{"formula": "NaPtPaSe3", "sg": "Cmcm", "xc": "r2SCAN", "convex hull distance ΔE_hull [meV per atom]": 32, "cohesive energy [eV per atom]": 4.73, "D_calc [g/cm^3]": 7.93, "E_form (SOC) [eV per atom]": -1.272}
{"formula": "Cs3CePm2S6", "sg": "C2/m", "xc": "r²SCAN+rVV10", "remark": "4f levels left out", "convex hull distance ΔE_hull [meV per atom]": 3, "D_calc [g/cm^3]": 4.60, "total magnetization excluding the 4f moments of promethium [μB per formula unit]": 1}